Formula & Symmetry & System & Functional & Result \\
\hline
TlRb3Te2 & Ibam & - & r2SCAN+rVV10 shifted to the HSE06 gap & refractive index at long wavelengths 2.33; electronic permittivity 5.44; refractive index at 589 nm 2.72; birefringence at long wavelengths 0.113; birefringence at 589 nm 0.204; onset of direct absorption at 1 per μm 1.89 eV \\
InZnNiTi & F-43m & - & GGA-PBEsol & elastic Debye temperature 303.6 K \\
BeTlKI4 & P2_1/m & - & r2SCAN+rVV10 & band centre from the valence band top (filled shells, I 5p) -1.23 eV \\
Pb6WO12B2 & Cmcm & - & r2SCAN+rVV10 & mean electron effective mass 0.72 electron masses \\
HfCuSi & I4/mmm & (112) surface & r2SCAN meta-GGA & work function 4.56 eV \\
Sr6CaZrB6O18 & R-3 & - & r2SCAN meta-GGA & field gradient Vzz (B) 2.65 ×10²¹ V/m²; field gradient's asymmetry (B) 0.37; quadrupole coupling size (B) 2.60 MHz; highest NQR line (B) 1.33 MHz \\
CaRhGeN & P4/nmm & - & DFT-LDA & calculated band gap 0.00 eV \\
Hg3NBr3 & Pm & - & HISS+SOC & calculated band gap 1.82 eV \\